First-principles data

r2SCAN+rVV10 with HSE06 band edges run on tantalum(100) [Im3̄m]/calcium tungstate (001) [I4₁/a] (remark: this method failed a lab check: a barrier's change between two metals on one substrate) finished: n-type SBH = 0.376 eV, p-type SBH = 5.20 eV